Calculated properties

According to Boltzmann equation in r2SCAN+rVV10, with Zn's mass set to 112.4, ordered Mg0.25Zn0.75Se in P-43m, no. 215 (temperature: 300, mass of: Zn, mass: 112.4) has a share of the lattice thermal conductivity that is tunnelling between modes at 300 K by the Boltzmann equation in r2SCAN, with one element's mass changed of 1.00 %, a share of the heat-carrying phonons' scattering that is by four-phonon collisions at 300 K by the Boltzmann equation in r2SCAN, with one element's mass changed of 13.0 %, a free path beyond which half of the heat is carried at 300 K by the Boltzmann equation in r2SCAN, with one element's mass changed of 172.2 nm, a lattice thermal conductivity along a at 300 K by the Boltzmann equation in r2SCAN, with one element's mass changed of 8.87 W/(m K), a lattice thermal conductivity along b at 300 K by the Boltzmann equation in r2SCAN, with one element's mass changed of 8.87 W/(m K) and a lattice thermal conductivity along c at 300 K by the Boltzmann equation in r2SCAN, with one element's mass changed of 8.87 W/(m K). According to HSE06, the S_F defect in AgBiF4 in P4/mmm, no. 123 has a transition level below conduction band (+1/0) of 2.96 eV, a transition level above valence band (0/-1) of 1.64 eV and a transition level below conduction band (0/-1) of 2.17 eV. According to LDA, Rh2TiSn in I4/mmm, no. 139 has a formation energy of -0.8 eV per atom. According to r2SCAN+rVV10, C14H18MgO6 in P2_1/c, no. 14 has a formation energy of -0.5 eV per atom. According to r2SCAN+rVV10, CsCuRhBr6 in C2 has an electron mass (at 12° from the normal to the bc plane) of 6.1 m_e, an electron mass (at 12° from c) of 9.9 m_e and an electron mass (along b) of 18 m_e. At the r2SCAN+U level, Ca4Al3CrSiBO14 in P1, no. 1 shows a shear modulus of 52.4 GPa, a Young's modulus of 136 GPa, a Poisson ratio of 0.29, a density of 3.19 g/cm³, a hydrostatic bulk modulus of 109 GPa and a universal anisotropy index of 0.48. At the r2SCAN+U level, Ca2MoO4 in Pbca, no. 61 shows a largest atomic moment of 1.06 μB, a magnetisation of 0.00 T and a lead of parallel spins over the best other order of -43 meV per magnetic atom. According to r2SCAN+rVV10, melt-quenched amorphous Hf22.1Zr15.3O38.2N24.4 (remark: a learned potential made the glass) has a harmonic heat capacity (500 K) of 0.353 J/(g K) and a harmonic heat capacity (600 K) of 0.365 J/(g K). According to r2SCAN, CsTlHg2F8 in P2/m, no. 10 has an energy above hull of 62 meV/atom, a cohesive energy of 2.84 eV/atom, a density of 6.74 g/cm³ and a formation energy with spin-orbit coupling of -1.932 eV/atom. According to PBEsol, Y3ZnAl2 in P4/mmm, no. 123 has a volume of 22 Å³ per atom. According to HSE06, Be4TeS3 in Pmn21 has a theoretical band gap of 3.9 eV. At the r2SCAN and r2SCAN+rVV10 level, K2AuAsS4 in P2_1/m, no. 11 shows an electronic permittivity of 4.65, an ionic permittivity of 3.94, a refractive index of 2.16, a birefringence of 0.290, a reflectance below the gap of 0.134 and an electronic polarisability of 27.4 Å³ per formula unit. At the r2SCAN with spin–orbit coupling level, KC6O3NH2Cl2 in P-1 shows a undoped Seebeck coefficient (900 K) of 772 μV/K. According to HSE06+BSE, Sc2Al3BN6 in R3 has a binding energy of the lowest direct exciton of 0.584 eV, an energy of the lowest bright exciton of 4.143 eV and a refractive index at 589 nm with excitons of 2.496. At the r2SCAN level, Ba2MgInZn2Ga4 in C222 shows a volume of 24 Å³ per atom. At the r2SCAN level, TiMnCoGe in F-43m, no. 216 shows a vibrational free energy (50 K) of 45 meV/atom, a vibrational free energy (100 K) of 44 meV/atom, a vibrational free energy (200 K) of 33 meV/atom, a vibrational free energy (298 K) of 13 meV/atom, a vibrational free energy (600 K) of -89 meV/atom and a vibrational free energy (1000 K) of -283 meV/atom.